Calculated properties

C₁₀H₄Cl₄O₂ (I4₁/a, No. 88)
functional: r2SCAN+rVV10
per-atom electron population of the occupied Cl(3p) states: 5.0
DOS-weighted average of E − E_VBM over occupied Cl 3p states: -2.84 eV

HfInPd (P-62c, No. 190)
functional: r2SCAN
per-atom electron population of the occupied Hf(5d) states: 2.9
centre of gravity of the occupied Hf 5d states with respect to the Fermi energy: -2.36 eV
per-atom electron population of the occupied Pd(4d) states: 9.2
centre of gravity of the occupied Pd 4d states with respect to the Fermi energy: -3.87 eV
per-atom electron population of the occupied In(5s) states: 1.1
centre of gravity of the occupied In 5s states with respect to the Fermi energy: -6.38 eV